Simulation summary

crystal	symmetry	method	states at the Fermi level [per eV per atom]
SrEuAg₂Sb₂	P3̄m1	r2SCAN+rVV10	0.095
LuPo	Fm-3m	r2SCAN+rVV10	0.67
Sr₃Pd₄In₇	C2/m	DFT (r2SCAN)	0.37
Sr₂Pt₃AuSn₄	P4̄m2	DFT (r2SCAN)	0.40
ScNi₂B₄	Immm	DFT (r2SCAN)	0.50
CaPdBN	P4/nmm	DFT (r2SCAN)	0.090
La2ZnO2	I4/mmm	DFT (r2SCAN)	0.50
Ca6MgAu2	Immm	DFT (r2SCAN)	0.79
Tl₂AgCuCl₆	I4/mmm	r2SCAN+U+rVV10	0.16
Ti6CrGa2	P-62m	DFT (r2SCAN)	0.62
ordered SrIn₀.₂₅Ga₀.₇₅	Pmm2	DFT (r2SCAN)	0.72
YZr₂Fe₉	R3̄m	DFT (r2SCAN)	0.49